{"compound": "Na2H4ScO4Cl", "space_group": "P4/nmm", "method": "MACE-MPA-0+D3(BJ) (machine-learned potential)", "volume of the conventional unit cell [Å³]": 319.6, "number of atoms in the cell": 24}
{"compound": "tetragonal intermetallic Zr5Fe4Rh", "space_group": "P4/mmm", "method": "PBEsol", "unit cell volume [Å³]": 157.1, "number of atoms in the cell": 10}